formula	symmetry	case	method	bulk modulus [GPa]	experiment
La4Bi3Se	P2/c	-	r2SCAN+rVV10	57	-
PtNiCu$_2$	P4mm, #99	-	GGA-PBEsol	207	-
Fe$_3$S	I$\bar{4}$, #82	-	r²SCAN	139	bulk modulus = 156 GPa (Cr3P type, 300 K, isothermal, fitted with K' = 3.8, NaCl B2 pressure scale, x-ray diffraction compression)
Ca$_3$NiVO$_6$	R$\bar{3}$c, #167	-	MACE-MPA-0 (machine-learned potential)	123	-
Mg$_5$Sn$_3$	Cmmm, #65	-	r²SCAN	41	-
Zr2Ni2Zn	Immm	-	r²SCAN	147	-
ordered Mg$_{0.5}$Cd$_{0.5}$S	P4/mmm, #123	-	HSE	81	-
Sc2Cu4As5	I4/mmm	-	r²SCAN	103	-
BaPdZn$_2$	R3m, #160	-	r²SCAN	51	-
KScSi$_2$O$_6$	C2/c, #15	-	r²SCAN	120	-
Sc$_3$Ru$_3$GeAs$_2$	P$\bar{6}$2m, #189	-	r²SCAN	166	-
SrMgAgAl$_2$	Imm2, #44	-	r²SCAN	53	-
Ta$_6$AlSb	Pm$\bar{3}$, #200	-	r²SCAN	193	-
Cd2ZnSeTe2	I-4m2	-	Stillinger-Weber (force field)	49	-
YZn$_2$Al$_3$	P6/mmm, #191	-	PET-OMAD-S (machine-learned potential)	80	-
Hg$_7$PtIn$_{32}$Se$_{24}$	P1, #1	-	r2SCAN+rVV10	23	-
TaRh$_2$Al	P4/mmm, #123	-	BEEF-vdW	213	-
YPd$_4$	I4/m, #87	-	r²SCAN	139	-
Ti3MoPd	Cmcm	-	r²SCAN	163	-
Pd$_3$Se$_2$	R32, #155	-	r²SCAN	98	-
Ba$_2$Ag$_2$TeSeF$_2$	P4mm, #99	-	r²SCAN	49	-
La$_3$Rh	Pnma, #62	-	r²SCAN	35	-
rock salt SrO	Fm$\bar{3}$m, #225	structure relaxed at the r²SCAN level	RPA	95	bulk modulus = 89.28 GPa (298 K, isothermal)
SnV$_2$O$_6$	C2/m, #12	-	r2SCAN+U	217	-
Sc$_3$CuGa$_3$	C2/m, #12	-	r²SCAN	91	-
Sr$_3$NbO$_6$	P2$_1$/c, #14	-	r²SCAN	105	-
ε-Co	P4$_1$32, #213	-	r²SCAN	215	Co (P63/mmc): bulk modulus = 181.5 GPa
ordered W$_{0.5}$Mo$_{0.5}$Co$_3$	P$\bar{6}$m2, #187	-	r²SCAN	243	-
Ca$_{10}$Sn$_6$F	I$\bar{4}$2m, #121	-	r²SCAN	38	-
BaMgAsH	P4/nmm, #129	-	GGA-PBEsol	38	-
LiHf$_2$ZrN$_4$	P4/mmm, #123	-	r²SCAN	251	-
hexagonal close-packed Tm	-	-	vdW-DF3-opt2	49	bulk modulus = 44.4 GPa (300 K)